DFT results

HSE predicts that NiO6PdY2 (C2/m) has a max. abs. magnetic moment per Ni atom (within atomic spheres) of 1.65 Bohr magnetons.